r2SCAN+D3(BJ)-ATM gives TaNb2Si2C5 in P3m1 a unit cell volume of 125.7 Å³ and a number of formula units Z of 1. DFT (PBE) predicts that La3Co2Ta2O12 in P1 has a unit cell volume (Z = 1) of 251.8 Å³. r2SCAN+D3(BJ)-ATM gives HfZr4Se10 in C2/m a unit cell volume of 771.1 Å³ and a number of formula units Z of 2. r2SCAN+D4 gives germanium telluride (GeTe) in P6_3/mmc a unit cell volume (Z = 2) of 107.6 Å³. r2SCAN meta-GGA gives TlIn3 in Pm-3m a unit cell volume (Z = 1) of 109.3 Å³. DFT (PBEsol) gives LiPd in P-6m2 a unit cell volume of 26.99 Å³, a number of atoms in the cell of 2 and a volume per atom of 13.49 Å³. DFT (PBEsol) gives GaInS3 in R-3 a unit cell volume (hexagonal axes, Z = 6) of 597.0 Å³ and a volume per atom of 19.90 Å³. r2SCAN meta-GGA predicts that Ba2RhPdIn6 in Immm has a unit cell volume of 562.8 Å³ and a number of formula units Z of 2. DFT (PBEsol) predicts that Cd3Hg2SeTe4 in R3m has a unit cell volume (hexagonal axes) of 991.7 Å³ and a number of formula units Z of 3. BEEF-vdW gives Ti8FeRuPd2 in I4/mmm a unit cell volume of 372.2 Å³, a number of formula units Z of 2 and a volume per atom of 15.51 Å³. r2SCAN meta-GGA predicts that Sc5IrPt2 in Pbam has a unit cell volume of 309.9 Å³ and a number of formula units Z of 2. optB86b-vdW gives cubic perovskite SrNbO3 in Pm-3m a unit cell volume of 67.32 Å³, a number of formula units Z of 1 and a volume per atom of 13.46 Å³. SevenNet-0 (machine-learned potential) predicts that Hf3TiO8 in I-42m has a unit cell volume (24 atoms) of 264.7 Å³. r2SCAN meta-GGA predicts that NdPtSb in F-43m has a unit cell volume (Z = 4) of 304.9 Å³. r2SCAN+SOC predicts that LaTi3 in P-6m2 has a unit cell volume of 83.05 Å³ and a number of atoms in the cell of 4. HSE06 hybrid DFT gives Cs2K2CdAs2 in R-3m a unit cell volume (hexagonal axes) of 926.3 Å³ and a number of formula units Z of 3.